Y2TaNi9 [P4/mmm]
functional: r2SCAN meta-GGA
resistivity times mean free path along worst axis: 39.5 ×10⁻¹⁶ Ω m²

TiGeSi2O8 [Pm]
functional: r2SCAN meta-GGA
calculated band gap: 1.79 eV

CuAuZn5 [Imma]
functional: r2SCAN meta-GGA
unscreened plasma energy of free electrons: 6.67 eV
least unscreened plasma energy over polarisations: 5.79 eV
lowest plasmon: 12.42 eV
plasmonic quality −ε1/ε2 at 633 nm: 0.37
sunlight absorbed by an opaque piece: 28 %
daylight through a 10 nm film: 14 %

Hf3Fe2Ni [I4/mmm], I4/mmm order with 67% unlike pairs
functional: DFT (PBEsol)
bulk modulus: 180 GPa

thorium nitride iodide (ThNI) [P4/nmm], N_I defect
functional: r2SCAN+rVV10 with HSE06 band edges
unpaired electrons (charge +4): 0.00
unpaired electrons (charge +2): 0.00
unpaired electrons (charge +1): 1
unpaired electrons (charge 0): 0.00
unpaired electrons (charge -2): 0.00

MoO2Cl2·H2O [Pmn2_1]
functional: r2SCAN+rVV10
shear modulus: 14.4 GPa
Young's modulus: 36.2 GPa
Poisson ratio: 0.26
density: 3.00 g/cm³
hydrostatic bulk modulus: 22.6 GPa
universal anisotropy index: 0.91

LiScSiO4 [Pnma], electrons
functional: r2SCAN + spin-orbit coupling
highest power factor over relaxation time (300 K): 14 ×10¹⁰ W/(m K² s)
highest power factor over relaxation time (600 K): 25 ×10¹⁰ W/(m K² s)
highest power factor over relaxation time (900 K): 28 ×10¹⁰ W/(m K² s)

MoPt [Pmma], +3.6% shear strain between [010] and [001]
functional: PET-OMAD-S (machine-learned potential)
lowest optical phonon at the zone centre (negative if imaginary): 86.21 cm⁻¹